HfRuIrAl (space group F4̄3m, cubic) | GGA-PBEsol | volume of the unit cell 240.5 Å³ | number of formula units Z 4
TiHfZrTaSe₈ (space group Cm, monoclinic) | rev-vdW-DF2 | volume of the conventional unit cell 558.4 Å³ | number of atoms in the cell 24
Mn₂NiCu (space group I4/mmm, tetragonal) | OFR2 | conventional cell volume 93.12 Å³ | number of formula units Z 2
AgMg₅ (space group P6̄2m, hexagonal) | GGA-PBEsol | conventional cell volume (Z = 1) 122.3 Å³
Mg₃Al₂Si₃O₁₂ garnet | HSE | cell volume 1499 Å³ | number of atoms in the cell 160 | volume per atom 9.370 Å³
HgInSe (space group P6̄m2, hexagonal) | MACE-MPA-0 (machine-learned potential) | volume of the conventional unit cell (Z = 2) 217.7 Å³
La₄Zn₂O (space group I4/mmm, tetragonal) | r²SCAN | cell volume 377.4 Å³ | number of atoms in the cell 14
chalcopyrite CdSiAs2 (space group I-42d) | SevenNet-l3i5 (machine-learned potential) | volume of the unit cell (Z = 4) 397.5 Å³ | volume per atom 24.85 Å³